Calculated properties

Task: estimate the DFT-LDA result for Al3P2As [P3m1].
Answer: volume of the conventional unit cell 125.0 Å³ and number of formula units Z 1

Task: estimate the GGA-PBEsol result for MgCd2Sc6Pb3 [C2/m].
Answer: unit-cell volume (24 atoms) 530.7 Å³

Task: estimate the GGA-PBEsol result for LiCa2PSe [P4/mmm].
Answer: unit cell volume (5 atoms) 127.4 Å³

Task: estimate the r2SCAN meta-GGA result for TaCu2 [I4/mmm].
Answer: unit cell volume (Z = 2) 82.10 Å³ and volume per atom 13.68 Å³

Task: estimate the MACE-MPA-0 (machine-learned potential) result for CoNi3 [R-3m].
Answer: unit cell volume (hexagonal axes) 131.3 Å³ and number of atoms in the cell 12

Q: What does r2SCAN+D4 give for YbFe2O4 [R-3m]?
A: The unit cell volume (hexagonal axes, Z = 3) is 253.9 Å³.

Q: What does r2SCAN meta-GGA give for Ca3Pd2Bi3 [Cmcm]?
A: The cell volume V is 844.2 Å³ and the number of formula units Z is 4.

Q: What does DFT-LDA give for ZrSn3Te8 [R-3m]?
A: The unit cell volume (hexagonal axes, Z = 3) is 1111 Å³ and the volume per atom is 30.86 Å³.

Q: What does r2SCAN+U give for Al3TiO6 [P1]?
A: The cell volume is 90.90 Å³ and the number of atoms in the cell is 10.

Q: What does r2SCAN+U+rVV10 give for Co8CrTi4Si16O51 [P1]?
A: The unit cell volume is 1135 Å³ and the number of atoms in the cell is 80.

Task: estimate the DFT-LDA result for C6Al2Cl10N2S4 [P-1].
Answer: unit cell volume 479.8 Å³ and number of formula units Z 1

Q: What does r2SCAN meta-GGA give for Ba4YBi2SbO12 [P4/mmm]?
A: The unit cell volume (Z = 1) is 317.0 Å³.

Task: estimate the GGA-PBEsol result for Sb2B3N5 [R3m].
Answer: unit cell volume (hexagonal axes) 283.4 Å³ and number of atoms in the cell 30

Q: What does vdW-DF2 give for Mo2CoNi2Si4 [Imm2]?
A: The unit cell volume (Z = 2) is 273.0 Å³ and the volume per atom is 15.17 Å³.

Q: What does r2SCANh give for YAuO2 [R-3m]?
A: The unit cell volume (hexagonal axes) is 196.9 Å³ and the number of atoms in the cell is 12.

Task: estimate the r2SCAN meta-GGA result for RbTa(BO3)2 [R-3].
Answer: unit cell volume (hexagonal axes, Z = 3) 395.1 Å³ and volume per atom 13.17 Å³